DFT results

r²SCAN gives Hf4NiGe (I422) an interband imaginary permittivity ε″ at 3 eV of 13 and an interband imaginary permittivity ε″ at 5 eV of 7.7.

r2SCAN+rVV10 gives Cs3IrCl7 (P4/mbm) a magnetic moment of 0.00 μB per atom.

MACE-MPA-0 (machine-learned potential) predicts that MoCoSi (P-62m) has an E$_{form}$ of -0.46 eV/atom.

r2SCAN with HSE06 band edges predicts that PtRh on amorphous ZrO2 (remark: a learned potential made the glass; doubtful) has a barrier height Φ$_{Bp}$ of 2.962 eV.